Computed values

Na3CeMn2Se6 (space group C2/m) | DFT (r2SCAN) | magnetization M 0.75 Bohr magnetons per atom